Computed values

Within HSEsol, Mg3MoO6 (R-3) is found to have a total spin moment per formula unit of 0.00 μB.
Within v2-sregTM, NbFeAs (P-62m) (remark: not the ground state) is found to have a total spin moment of 1.59 μB per formula unit.
ThTi$_2$O$_6$ (No. 162) was studied in HSE06, where its magnetic moment per formula unit equals 0.00 μB.
RbCl2 (I4/mmm) was studied in r2SCAN, where its total spin moment per formula unit equals 0.00 μB.
Within r2SCAN, Ta$_3$Cr (No. 223) is found to have a M$_{tot}$ per f.u. of 0.00 μB.
Within PBE, RhCo2 (P-6m2) (remark: another spin order may be lower) is found to have a total magnetic moment per formula unit of 4.11 μB.
Within optB86b-vdW, YC (C2/m) is found to have a net moment of 0.00 μB/formula unit.
Within PBE+U, Mn2GeO5 (Cmc21) (remark: another spin order may be lower) is found to have a magnetic moment of 8.0 μB/formula unit.
Within TM, TiAg$_5$ (No. 123) (remark: another spin order may be lower) is found to have a total spin moment of 1.13 μB per formula unit.
Within r2SCAN, CrS (Cmcm) is found to have a total magnetic moment of 0.00 μB per formula unit.
AlTiN (R3m) was studied in r2SCAN, where its total magnetic moment equals 0.00 μB/formula unit.
Within HSE06, MgSiAsP (No. 24) is found to have a total spin moment of 0.00 μB per formula unit.
CoIr$_2$ (No. 164) was studied in PW91 (remark: doubtful; other calculations of this phase find no net moment), where its magnetic moment equals 1.52 μB/formula unit.
Sc$_2$O$_3$ (No. 167) was studied in r2SCAN, where its magnetic moment per formula unit equals 0.00 μB.
K$_6$MgBr$_6$Cl$_2$ (No. 225) was studied in r2SCAN, where its magnetic moment equals 0.00 μB per formula unit.
Within r2SCAN, Sc$_3$Hf$_2$TiC$_4$ (No. 12) is found to have a magnetic moment of 0.00 μB per formula unit.
Ti$_2$Sn (No. 194) was studied in PBEsol, where its total magnetic moment per formula unit equals 0.00 μB.
Within PBE, Mo$_2$OsB$_2$ (No. 127) is found to have a magnetic moment per formula unit of 0.00 μB.
Within HSE06+D3, HfS$_2$ (No. 194) is found to have a magnetic moment per formula unit of 0.00 μB.
Within r²SCAN+U, LiTlRhMo$_2$O$_3$(PO$_4$)$_3$ (No. 11) is found to have a M$_{tot}$ per f.u. of 0.00 μB.
Within r²SCAN+rVV10, Sc$_3$Se$_3$S (No. 2) is found to have a magnetic moment of 0.00 μB/formula unit.
18R-SnSe$_2$ was studied in r²SCAN+rVV10, where its magnetic moment equals 0.00 μB per formula unit.
beta′-Gd$_2$Mo$_3$O$_{12}$ was studied in r2SCAN, where its total magnetic moment equals 0.00 μB per formula unit.
Within RPBE, Ru2CoNi (P2/m) (remark: another spin order may be lower) is found to have a M$_{tot}$ of 1.58 μB per formula unit.